[r2SCAN+rVV10] Li3OCl (space group #221): Li quadrupolar asymmetry parameter η_Q = 0.00, ⁷Li QCC = 0.615 MHz